Computed values

Q: What does DFT (r2SCAN) give for Ga4 In1 Sb5 [Imm2, No. 44]?
A: The unit cell volume is 601.0 Å³ and the number of formula units Z is 2.

Task: estimate the MEAM (force field) result for MnFe3 [P-6m2].
Answer: unit cell volume 47.59 Å³ and number of atoms in the cell 4

Q: What does DFT (r2SCAN) give for Ag1 Pd2 Pt3 [P4/mmm, No. 123]?
A: The unit cell volume is 92.70 Å³, the number of formula units Z is 1 and the volume per atom is 15.45 Å³.

Q: What does rigid-ion Morse (force field) give for O8 Si3 Zr1 [P2/m, No. 10]?
A: The unit cell volume (Z = 1) is 113.0 Å³.

Task: estimate the PET-MAD-S 1.6 (machine-learned potential) result for Ag2 Bi2 F4 S1 Se1 [Amm2, No. 38].
Answer: unit cell volume (20 atoms) 411.2 Å³

Q: What does r2SCAN+rVV10 give for Ca1 Li3 Mn1 N3 [R-3, No. 148]?
A: The unit cell volume (hexagonal axes, Z = 6) is 514.1 Å³.

Q: What does DFT (LDA) give for Al2 Rh5 U1 [I4/mmm, No. 139]?
A: The unit cell volume is 225.6 Å³ and the number of formula units Z is 2.

Task: estimate the SevenNet-l3i5 (machine-learned potential) result for Br12 Cs4 In1 Nb1 [R-3m, No. 166].
Answer: unit cell volume (hexagonal axes) 2198 Å³, number of formula units Z 3 and volume per atom 40.71 Å³

Q: What does PET-OMat-S (machine-learned potential) give for In2 Se5 Sn2 [Cm, No. 8]?
A: The unit cell volume (Z = 2) is 508.4 Å³.

Task: estimate the EAM (force field) result for Cu1 Fe1 Pt6 [I4/mmm, No. 139].
Answer: unit cell volume 222.7 Å³, number of formula units Z 2 and volume per atom 13.92 Å³

Q: What does r2SCAN+D3(BJ) give for As2 La1 Li3 [P-3m1, No. 164]?
A: The unit cell volume (Z = 1) is 112.7 Å³.

Task: estimate the DFT (r2SCAN) result for Cr2Ru2C [P-3m1].
Answer: unit cell volume 56.45 Å³ and number of atoms in the cell 5

Task: estimate the EAM (force field) result for FePt2Ni [Pmmm].
Answer: unit cell volume (4 atoms) 50.87 Å³ and volume per atom 12.72 Å³

Task: estimate the DFT (r2SCAN) result for Ag1 Cu1 Hg1 S4 Sn1 [I-4, No. 82].
Answer: unit cell volume (Z = 2) 366.7 Å³

Task: estimate the DFT (r2SCAN) result for Ca1 In1 Mg1 Zn3 [I4/mmm, No. 139].
Answer: unit cell volume 483.1 Å³ and number of atoms in the cell 24

Task: estimate the TM result for Ga1 Hf1 Ir1 Mg1 [F-43m, No. 216].
Answer: unit cell volume (16 atoms) 254.7 Å³ and volume per atom 15.92 Å³